Formula & Symmetry & System & Method & Remark & Result \\
\hline
HfS2 (hafnium disulfide) & Fd-3m & Hf-site Sc & HSE06 hybrid DFT & - & transition level (1-/1+) above E_v 0.19 eV; transition level (1-/1+) below E_c 1.25 eV \\
C2H8NNaO6P2 & P-1 & Na vacancy & r²SCAN+rVV10 with HSE06 band edges & further charges may be stable & acceptor level (1-/0) above E_v 2.03 eV; acceptor level (1-/0) below E_c 5.20 eV \\
Sc3GaTe6 & Cmc21 & Zr on Sc's site, site 4a at 0 0.09 0 & r²SCAN+rVV10 with HSE06 band edges & further charges may be stable & donor level (0/1+) above E_v 1.03 eV; donor level (0/1+) below E_c 0.03 eV \\
ZnIn2SnP4 & I-42m & P-site C & r²SCAN with HSE06 band edges & - & acceptor level (1-/0) above E_v 0.03 eV; acceptor level (1-/0) below E_c 1.42 eV \\
AlICl6 & P21 & Cl-site Se, position 2a, x/a = 0.31, y/b = 0.71, z/c = 0.47 & HSE06 hybrid DFT & further charges may be stable & acceptor level (1-/0) above E_v 1.56 eV; acceptor level (1-/0) below E_c 1.86 eV \\
BaSr2AlO4F & I4/mcm & vacancy on the F sublattice & HSE06 hybrid DFT & - & donor level (0/1+) above E_v 3.21 eV; donor level (0/1+) below E_c 2.90 eV; acceptor level (1-/0) above E_v 4.71 eV; acceptor level (1-/0) below E_c 1.41 eV \\
BaZn(CO3)F2 & P63/m & F-on-O antisite defect & r²SCAN with HSE06 band edges & further charges may be stable & transition level (1-/1+) above E_v 4.11 eV; transition level (1-/1+) below E_c 3.04 eV \\
spodumene (LiAlSi2O6) & - & vacancy on the Si sublattice & r²SCAN with HSE06 band edges & further charges may be stable & triple donor level (2+/3+) above E_v 0.84 eV; triple donor level (2+/3+) below E_c 6.70 eV; double donor level (1+/2+) above E_v 1.38 eV; double donor level (1+/2+) below E_c 6.16 eV; donor level (0/1+) above E_v 2.15 eV; donor level (0/1+) below E_c 5.40 eV \\
AgInTeSe & Cc & vacancy on the Se sublattice & DD-RSH-CAM & - & transition level (0/2+) above E_v 0.34 eV; transition level (0/2+) below E_c 0.88 eV; acceptor level (1-/0) above E_v 1.16 eV; acceptor level (1-/0) below E_c 0.06 eV \\
BiSb3O9 & P21/m & Sb-site Ni, 4f position, fractional coordinates 0.47, 0.01, 0.7 & HSE06 hybrid DFT & - & triple donor level (2+/3+) above E_v 0.55 eV; triple donor level (2+/3+) below E_c 3.13 eV; triple acceptor level (3-/2-) above E_v 2.15 eV; triple acceptor level (3-/2-) below E_c 1.53 eV \\
2H-molybdenum sulfide selenide & - & S-on-Mo antisite defect & HSE06 hybrid DFT & further charges may be stable & acceptor level (1-/0) above E_v 0.81 eV; acceptor level (1-/0) below E_c 0.55 eV \\
Mg2NF & I41/amd & Mg-site vanadium & DD-RSH-CAM & - & acceptor level (1-/0) above E_v 4.44 eV \\
β-strontium imide & - & N-site O & DD-RSH-CAM & - & transition level (1-/1+) above E_v 2.87 eV; transition level (1-/1+) below E_c 1.24 eV \\
ordered Sr0.8Ca0.2O & I4/m & O-site F, Wyckoff site 2b, x = 0, y = 0, z = 0.5 & HSE06 hybrid DFT & further charges may be stable & donor level (0/1+) above E_v 4.87 eV; donor level (0/1+) below E_c 0.02 eV \\
Y2MoO3(SeO3)3 & P-1 & interstitial H & r²SCAN with HSE06 band edges & - & donor level (0/1+) above E_v 2.82 eV; donor level (0/1+) below E_c 1.36 eV; acceptor level (1-/0) above E_v 3.42 eV; acceptor level (1-/0) below E_c 0.77 eV \\
InP (indium phosphide) & - & complex formed by P-site O and a P-on-In antisite defect & r2SCAN meta-GGA & - & transition level (1+/3+) above E_v -0.15 eV \\
thortveitite-type magnesium pyrophosphate & - & Mg self-interstitial & r²SCAN with HSE06 band edges & further charges may be stable & transition level (0/2+) above E_v 4.94 eV; transition level (0/2+) below E_c 2.56 eV \\
ordered Hg0.5Cd0.5Te0.5Se0.5 & R3m & vacancy on the Hg sublattice & r²SCAN+rVV10 with HSE06 band edges & further charges may be stable & transition level (2-/0) above E_v 0.15 eV; transition level (2-/0) below E_c 0.25 eV \\
cubic dysprosium oxide & - & Fe interstitial defect & r²SCAN with HSE06 band edges & further charges may be stable; 4f levels left out & donor level (0/1+) above E_v 4.62 eV; donor level (0/1+) below E_c 0.87 eV; acceptor level (1-/0) above E_v 5.03 eV; acceptor level (1-/0) below E_c 0.46 eV \\
Mg2HgTe3 & Cc & Mg-site Li, position 4a, x/a = 0.0, y/b = 0.25, z/c = 0.5 & HSE06 hybrid DFT & - & transition level (1-/1+) above E_v 0.24 eV; transition level (1-/1+) below E_c 1.84 eV \\
CdBeS2 & Pna21 & Cd on S's site, site 4a at 0.05 0.6 0.66 & HSE06 hybrid DFT & further charges may be stable & double donor level (1+/2+) above E_v 2.21 eV; double donor level (1+/2+) below E_c 1.38 eV; donor level (0/1+) above E_v 2.55 eV; donor level (0/1+) below E_c 1.04 eV; acceptor level (1-/0) above E_v 3.24 eV; acceptor level (1-/0) below E_c 0.36 eV \\
BaTe2 (barium ditelluride) & I4/mcm & Te-site Sb & r²SCAN+rVV10 with HSE06 band edges & - & acceptor level (1-/0) above E_v 0.21 eV; acceptor level (1-/0) below E_c 0.91 eV \\
ordered Cd0.75Zn0.25S & P-43m & Cd-site Pr & HSE06 hybrid DFT & 4f levels left out & donor level (0/1+) above E_v 2.30 eV; donor level (0/1+) below E_c 0.03 eV \\
dolomite-type barium titanium borate & R-3 & vacancy on the O sublattice & DD-RSH-CAM & further charges may be stable; The perfect crystal gains by a distortion that a defect or a carrier set off in another calculation, so it is probably unstable at 0 K, and these numbers are for the undistorted form & double donor level (1+/2+) above E_v 3.81 eV \\